{"formula": "Pd₂Ni₂Zr₃Sb₄", "sg": "Pm, no. 6", "xc": "HSE06+SOC", "undoped conductivity σ divided by scattering time τ at room temperature [×10¹⁸ per Ω m s]": 37, "undoped conductivity σ divided by scattering time τ at 600 K [×10¹⁸ per Ω m s]": 38, "undoped conductivity σ divided by scattering time τ at 900 K [×10¹⁸ per Ω m s]": 40}
{"formula": "Ge₃SeS₂", "sg": "P2₁/m, no. 11", "xc": "r2SCAN+SOC", "remark": "The undoped crystal's own electrons and holes change the coefficient by 10 μV/K or more up to 10¹⁸ per cm³ at 600 K and up to 10¹⁹ at 900 K, and the second set's often at heavier doping and lower temperature too. Those values, of which some even have their sign reversed, hang on the gap, and on giving electrons and holes the same relaxation time. r2SCAN usually makes a gap too narrow. HSE06 gives these bands a gap of 0.88 eV", "smallest eigenvalue of the σ/τ tensor at zero doping and 300 K [×10¹⁸ per Ω m s]": 5.9e-06, "smallest eigenvalue of the σ/τ tensor at zero doping and 600 K [×10¹⁸ per Ω m s]": 0.0054, "smallest eigenvalue of the σ/τ tensor at zero doping and 900 K [×10¹⁸ per Ω m s]": 0.075}
{"formula": "InCu₄Sc", "sg": "F4̄3m, no. 216", "xc": "r2SCAN+SOC", "remark": "The undoped crystal's own electrons and holes change the coefficient by 10 μV/K or more up to 10²¹ per cm³ at 300 K, up to 10²¹ at 600 K and up to 10²¹ at 900 K, and the second set's often at heavier doping and lower temperature too. Those values hang on the overlap, and on giving electrons and holes the same relaxation time. r2SCAN can close a real gap. HSE06 gives these bands no gap", "undoped conductivity σ divided by scattering time τ at room temperature [×10¹⁸ per Ω m s]": 38, "undoped conductivity σ divided by scattering time τ at 600 K [×10¹⁸ per Ω m s]": 44, "undoped conductivity σ divided by scattering time τ at 900 K [×10¹⁸ per Ω m s]": 54}
{"formula": "alpha-SnS", "sg": "Pnma", "xc": "r2SCAN+SOC", "remark": "The undoped crystal's own electrons and holes change the coefficient by 10 μV/K or more up to 10¹⁸ per cm³ at 900 K, and the second set's often at heavier doping and lower temperature too. Those values hang on the gap, and on giving electrons and holes the same relaxation time. r2SCAN usually makes a gap too narrow. HSE06 gives these bands a gap of 1.17 eV", "undoped conductivity σ divided by scattering time τ at 600 K [×10¹⁸ per Ω m s]": 0.00051, "undoped conductivity σ divided by scattering time τ at 900 K [×10¹⁸ per Ω m s]": 0.023}
{"formula": "SnHgCu₂Se₂S₂", "sg": "Fmm2, no. 42", "xc": "HSE06+SOC", "undoped conductivity σ divided by scattering time τ at room temperature [×10¹⁸ per Ω m s]": 3.4e-05, "undoped conductivity σ divided by scattering time τ at 600 K [×10¹⁸ per Ω m s]": 0.020, "undoped conductivity σ divided by scattering time τ at 900 K [×10¹⁸ per Ω m s]": 0.22}
{"formula": "Cd4TeSe3", "sg": "P-43m", "xc": "r2SCAN+SOC", "remark": "The undoped crystal's own electrons and holes change the coefficient by 10 μV/K or more up to 10¹⁸ per cm³ at 900 K, and the second set's often at heavier doping and lower temperature too. Those values hang on the gap, and on giving electrons and holes the same relaxation time. r2SCAN usually makes a gap too narrow. HSE06 gives these bands a gap of 1.21 eV", "undoped conductivity σ divided by scattering time τ at 600 K [×10¹⁸ per Ω m s]": 0.0014, "undoped conductivity σ divided by scattering time τ at 900 K [×10¹⁸ per Ω m s]": 0.036}
{"formula": "Ga₂Ca", "sg": "P6₃/mmc, no. 194", "xc": "r2SCAN+SOC", "remark": "The undoped crystal's own electrons and holes change the coefficient by 10 μV/K or more up to 10²⁰ per cm³ at 300 K, up to 10²⁰ at 600 K and up to 10²¹ at 900 K, and the second set's often at heavier doping and lower temperature too. Those values, of which some even have their sign reversed, hang on the overlap, and on giving electrons and holes the same relaxation time. r2SCAN can close a real gap. HSE06 gives these bands no gap", "undoped conductivity σ divided by scattering time τ at room temperature [×10¹⁸ per Ω m s]": 75, "undoped conductivity σ divided by scattering time τ at 600 K [×10¹⁸ per Ω m s]": 78, "undoped conductivity σ divided by scattering time τ at 900 K [×10¹⁸ per Ω m s]": 83}
{"formula": "Sr₅P₄", "sg": "Cmce, no. 64", "xc": "r2SCAN+SOC", "remark": "The undoped crystal's own electrons and holes change the coefficient by 10 μV/K or more up to 10¹⁸ per cm³ at 900 K, and the second set's often at heavier doping and lower temperature too. Those values hang on the gap, and on giving electrons and holes the same relaxation time. r2SCAN usually makes a gap too narrow. HSE06 gives these bands a gap of 1.49 eV", "conductivity-to-relaxation-time ratio (undoped, a direction, 600 K) [×10¹⁸ per Ω m s]": 2.7e-05, "conductivity-to-relaxation-time ratio (undoped, a direction, 900 K) [×10¹⁸ per Ω m s]": 0.0012, "undoped electrical conductivity over relaxation time along the b axis at 600 K [×10¹⁸ per Ω m s]": 0.00069, "undoped electrical conductivity over relaxation time along the b axis at 900 K [×10¹⁸ per Ω m s]": 0.033, "relaxation-time-normalized electrical conductivity of the undoped crystal parallel to the c axis at 600 K [×10¹⁸ per Ω m s]": 0.0010, "relaxation-time-normalized electrical conductivity of the undoped crystal parallel to the c axis at 900 K [×10¹⁸ per Ω m s]": 0.046}
{"formula": "OsSbTe", "sg": "P2₁/c, no. 14", "xc": "HSE06+SOC", "undoped conductivity σ divided by scattering time τ at 900 K [×10¹⁸ per Ω m s]": 0.0024}
{"formula": "Ca3InAs2N", "sg": "Immm", "xc": "r2SCAN+SOC", "remark": "The undoped crystal's own electrons and holes change the coefficient by 10 μV/K or more up to 10¹⁹ per cm³ at 300 K, up to 10²⁰ at 600 K and up to 10²⁰ at 900 K, and the second set's often at heavier doping and lower temperature too. Those values, of which some even have their sign reversed, hang on the gap, and on giving electrons and holes the same relaxation time. r2SCAN usually makes a gap too narrow. HSE06 gives these bands a gap of 0.02 eV", "undoped conductivity σ divided by scattering time τ at room temperature [×10¹⁸ per Ω m s]": 0.86, "undoped conductivity σ divided by scattering time τ at 600 K [×10¹⁸ per Ω m s]": 2.5, "undoped conductivity σ divided by scattering time τ at 900 K [×10¹⁸ per Ω m s]": 5.0}
{"formula": "Ba₃Si₄", "sg": "P4₂/mnm, no. 136", "xc": "HSE06+SOC", "conductivity-to-relaxation-time ratio (undoped, a direction, 300 K) [×10¹⁸ per Ω m s]": 0.0055, "conductivity-to-relaxation-time ratio (undoped, a direction, 600 K) [×10¹⁸ per Ω m s]": 0.33, "conductivity-to-relaxation-time ratio (undoped, a direction, 900 K) [×10¹⁸ per Ω m s]": 1.7, "relaxation-time-normalized electrical conductivity of the undoped crystal parallel to the c axis at 600 K [×10¹⁸ per Ω m s]": 0.18, "relaxation-time-normalized electrical conductivity of the undoped crystal parallel to the c axis at 900 K [×10¹⁸ per Ω m s]": 0.98}
{"formula": "Ti₂Ca₂BaH₁₄", "sg": "I4/mmm, no. 139", "xc": "r2SCAN+SOC", "undoped conductivity σ divided by scattering time τ at 900 K [×10¹⁸ per Ω m s]": 0.00015}
{"formula": "SrAg6F8", "sg": "R-3", "xc": "r2SCAN+SOC", "remark": "The undoped crystal's own electrons and holes change the coefficient by 10 μV/K or more up to 10¹⁸ per cm³ at 600 K and up to 10¹⁹ at 900 K, and the second set's often at heavier doping and lower temperature too. Those values, of which some even have their sign reversed, hang on the gap, and on giving electrons and holes the same relaxation time. r2SCAN usually makes a gap too narrow. HSE06 gives these bands a gap of 2.39 eV; The holes are so heavy that they may hop rather than move in bands, which the calculation assumes", "undoped conductivity σ divided by scattering time τ at 900 K [×10¹⁸ per Ω m s]": 0.021}
{"formula": "D022 Al₃V", "xc": "r2SCAN+SOC", "remark": "The undoped crystal's own electrons and holes change the coefficient by 10 μV/K or more up to 10²¹ per cm³ at 300 K, up to 10²¹ at 600 K and up to 10²¹ at 900 K, and the second set's often at heavier doping and lower temperature too. Those values hang on the overlap, and on giving electrons and holes the same relaxation time. HSE06 gives these bands no gap", "undoped conductivity σ divided by scattering time τ at room temperature [×10¹⁸ per Ω m s]": 27, "undoped conductivity σ divided by scattering time τ at 600 K [×10¹⁸ per Ω m s]": 35, "undoped conductivity σ divided by scattering time τ at 900 K [×10¹⁸ per Ω m s]": 44}
{"formula": "ordered W₀.₂₅Mo₀.₇₅S₂", "sg": "P6̄m2, no. 187", "xc": "r2SCAN+SOC", "remark": "The undoped crystal's own electrons and holes change the coefficient by 10 μV/K or more up to 10¹⁸ per cm³ at 900 K, and the second set's often at heavier doping and lower temperature too. Those values hang on the gap, and on giving electrons and holes the same relaxation time. r2SCAN usually makes a gap too narrow", "conductivity-to-relaxation-time ratio (undoped, a direction, 600 K) [×10¹⁸ per Ω m s]": 0.00078, "conductivity-to-relaxation-time ratio (undoped, a direction, 900 K) [×10¹⁸ per Ω m s]": 0.033}
{"formula": "AgSn2As3", "sg": "Cc", "xc": "r2SCAN+SOC", "remark": "The undoped crystal's own electrons and holes change the coefficient by 10 μV/K or more up to 10¹⁹ per cm³ at 300 K, up to 10²⁰ at 600 K and up to 10²⁰ at 900 K, and the second set's often at heavier doping and lower temperature too. Those values, of which some even have their sign reversed, hang on the overlap, and on giving electrons and holes the same relaxation time. r2SCAN can close a real gap. HSE06 gives these bands a gap of 0.04 eV", "σ/τ in the direction of maximum conductivity at zero doping and T = 300 K [×10¹⁸ per Ω m s]": 5.6, "σ/τ in the direction of maximum conductivity at zero doping and T = 600 K [×10¹⁸ per Ω m s]": 11, "σ/τ in the direction of maximum conductivity at zero doping and T = 900 K [×10¹⁸ per Ω m s]": 19, "undoped σ/τ along the second-best conducting axis at room temperature [×10¹⁸ per Ω m s]": 2.3, "undoped σ/τ along the second-best conducting axis at 600 K [×10¹⁸ per Ω m s]": 5.0, "undoped σ/τ along the second-best conducting axis at 900 K [×10¹⁸ per Ω m s]": 9.0}